Computed values

PrBi2O4I [P4/mmm], holes by r2SCAN + spin-orbit coupling -> Seebeck coefficient S at T = 900 K and doping concentration 1e+18 cm⁻³ 727 uV/K, Seebeck coefficient S at T = 900 K and doping concentration 1e+19 cm⁻³ 538 uV/K, Seebeck coefficient S at T = 900 K and doping concentration 1e+20 cm⁻³ 341 uV/K, Seebeck coefficient S at T = 900 K and doping concentration 1e+21 cm⁻³ 154 uV/K
ScB2C2 [Pbam, No. 55], conduction electrons by r2SCAN + spin-orbit coupling (remark: The undoped crystal's own electrons and holes change the coefficient by 10 μV/K or more up to 10²¹ per cm³ at 300 K, up to 10²¹ at 600 K and up to 10²¹ at 900 K, and the second set's often at heavier doping and lower temperature too. Those values hang on the overlap, and on giving electrons and holes the same relaxation time. r2SCAN can close a real gap) -> Seebeck coefficient S at T = 900 K and doping concentration 1e+18 cm⁻³ -7 uV/K, Seebeck coefficient S at T = 900 K and doping concentration 1e+19 cm⁻³ -7 uV/K, Seebeck coefficient S at T = 900 K and doping concentration 1e+21 cm⁻³ -5 uV/K
RbLu(SO4)2 [P2/c, No. 13], conduction electrons by HSE06 + spin-orbit coupling -> Seebeck coefficient S at T = 900 K and doping concentration 1e+18 cm⁻³ -545 uV/K, Seebeck coefficient S at T = 900 K and doping concentration 1e+19 cm⁻³ -348 uV/K, Seebeck coefficient S at T = 900 K and doping concentration 1e+20 cm⁻³ -159 uV/K, Seebeck coefficient S at T = 900 K and doping concentration 1e+21 cm⁻³ -48 uV/K
Ge7Si25 [P1, No. 1], conduction electrons by r2SCAN + spin-orbit coupling (remark: The undoped crystal's own electrons and holes change the coefficient by 10 μV/K or more up to 10¹⁸ per cm³ at 600 K and up to 10¹⁹ at 900 K, and the second set's often at heavier doping and lower temperature too. Those values hang on the gap, and on giving electrons and holes the same relaxation time. r2SCAN usually makes a gap too narrow. HSE06 gives these bands a gap of 1.03 eV) -> Seebeck coefficient S at T = 900 K and doping concentration 1e+18 cm⁻³ -148 uV/K, Seebeck coefficient S at T = 900 K and doping concentration 1e+19 cm⁻³ -420 uV/K, Seebeck coefficient S at T = 900 K and doping concentration 1e+20 cm⁻³ -257 uV/K, Seebeck coefficient S at T = 900 K and doping concentration 1e+21 cm⁻³ -97 uV/K